Q: What does r2SCAN+rVV10 give for monoclinic (C6H8N4)Cl2 (#12)?
A: The chlorine 3p occupation number per atom is 5.7 and the centroid of the occupied Cl 3p PDOS (E_VBM = 0) is -1.00 eV.

Q: What does r2SCAN+rVV10 give for amorphous tin magnesium oxide (Sn0.76Mg0.24O1.76) (remark: a learned potential made the glass; this method failed its lab check; its conductivities tend to be low)?
A: The Allen–Feldman thermal conductivity κ_AF at T = 600 K is 0.964 W m⁻¹ K⁻¹.

Q: What does r2SCAN give for trigonal GdCu3O6H6Cl3 (#164)?
A: The E_hull is 0.0 meV atom⁻¹, the cohesive energy is 4.01 eV/atom and the volumetric mass density is 4.11 g/cm³.

Task: estimate the MACE-MPA-0 (machine-learned potential) result for rhombohedral CuK4Cl5 (#160).
Answer: atomic volume 37.8 Å3/atom

Q: What does HSEsol give for monoclinic Hg11SrCs12Sb12Se36 (#8)?
A: The magnetic moment is 0.00 μ_B/atom.

Q: What does SevenNet-0 (machine-learned potential) give for hexagonal Sn3Nb5C (#193)?
A: The Voigt–Reuss–Hill shear modulus is 22.61 GPa, the E_Hill is 63.95 GPa, the C11 is 152.1 GPa, the C12 is 132.2 GPa, the C13 is 95.70 GPa and the C33 is 171.1 GPa.

Task: estimate the r2SCAN+rVV10 result for orthorhombic C8H8Cl2N4Zn (#68).
Answer: bulk modulus 21 GPa

Task: estimate the r2SCAN result for Ru-99 Mossbauer data on tetragonal RuSnRhO6 (#102).
Answer: isomer shift at Ru nuclei with respect to a metallic Ru absorber -0.15 mm/s, eQV_zz(Ru) 1.28 mm/s, electric field gradient (EFG) V_zz at ruthenium nuclei 16.5 ×10²¹ V/m² and (V_xx − V_yy)/V_zz at the Ru site 0.13

Task: estimate the strained cells' levels (r2SCAN, without spin-orbit coupling) result for rhombohedral InCdPS (#160).
Answer: hole deformation potential Ξ_h 2.4 eV

Q: What does r2SCAN with HSE06 band edges give for a H interstitial defect (H_i) in monoclinic Sn9TiO20 (#12) (remark: further charges may be stable)?
A: The N_unpaired (q = +1) is 0.00 and the N_unpaired (q = 0) is 1.

Task: estimate the PET-OMat-S (machine-learned potential) result for GaMg2Ge (R3m).
Answer: bulk modulus 42 GPa

Task: estimate the r2SCAN+U result for ZnInVF6 (C2).
Answer: volume scaling exponent of the magnetic moment 0.00 and hydrostatic bulk modulus 33.9 GPa

Q: What does r2SCAN+rVV10 give for orthorhombic C18H12BeN2O2S2 (#41)?
A: The E_hull is 217 meV atom⁻¹, the cohesive energy is 5.36 eV/atom and the volumetric mass density is 1.54 g/cm³.

Q: What does r2SCAN+D3(BJ) give for a neutral vacant Ta site (Va_Ta) in monoclinic SnTa2HfSe8 (#10) (supercell size: 36 atoms)?
A: The avg. 1NN radial relaxation around the defect (+ outward, − inward) is 0.137 angstrom and the greatest distance moved by any host atom is 0.495 angstrom.

Q: What does r2SCAN+rVV10 with HSE06 band edges give for CuPd(110) on Si-ended La2SiO5(010) (X1 oxyorthosilicate structure)?
A: The Φ_Bn is 2.58 eV.

Task: estimate the r2SCAN result for tetragonal PdNiScSi3 (#139).
Answer: atomic volume 14.9 Å3/atom

Q: What does r2SCAN with HSE06 band edges give for a vacant Ta site (Va_Ta) in tetragonal TaGaSr2O6 (#87)?
A: The ε(2+/3+) − E_v is 1.13 eV, the E_c − ε(2+/3+) is 4.54 eV, the ε(-/0) − E_v is 1.70 eV, the E_c − ε(-/0) is 3.96 eV, the ε(4-/-) − E_v is 1.93 eV and the E_c − ε(4-/-) is 3.74 eV.

Task: estimate the r2SCAN+SOC result for orthorhombic NbBi3O7 (#20).
Answer: spin splitting of the valence band 0.00 meV, conduction-band spin splitting Δ_c 11 meV and conduction band spin splitting parameter α_c 0.32 eV Å

Task: estimate the r2SCAN+rVV10 result for orthorhombic TiFr2Te3 (#63).
Answer: ⟨V_Bader⟩(Fr) 46.0 Å^3, ⟨V_Bader⟩(Ti) 12.0 Å^3 and ⟨V_Bader⟩(Te) 51.7 Å^3

Task: estimate the r2SCAN+rVV10 result for K2V2S5 (C2/c).
Answer: magnetic moment 0.22 μ_B/atom

Task: estimate the r2SCAN+rVV10 result for monoclinic BaNa2As4 (#15).
Answer: electric field gradient (EFG) V_zz at sodium nuclei -0.50 ×10²¹ V/m², (V_xx − V_yy)/V_zz at the Na site 0.90, modulus of the sodium nuclear quadrupole coupling e²Qq/h 1.25 MHz, highest pure quadrupole resonance frequency of sodium 0.702 MHz, electric field gradient (EFG) V_zz at barium nuclei 9.35 ×10²¹ V/m² and (V_xx − V_yy)/V_zz at the Ba site 0.94

Q: What does r2SCAN+U give for monoclinic Mn4CoO8 (#12)?
A: The DOS at the Fermi level is 0.017 per eV per atom.

Task: estimate the r2SCAN+SOC result for edgarbaileyite (Hg6Si2O7).
Answer: spin splitting of the valence band 0.00 meV, valence-band spin-splitting coefficient α 0.00 eV Å, conduction-band spin splitting Δ_c 0.00 meV and conduction band spin splitting parameter α_c 0.00 eV Å

Task: estimate the r2SCAN result for hexagonal Hf6Si2P (#189).
Answer: reflectivity at 450 nm 48 %, reflectivity at 550 nm 61 %, reflectivity at 633 nm 60 % and reflectivity at 650 nm 60 %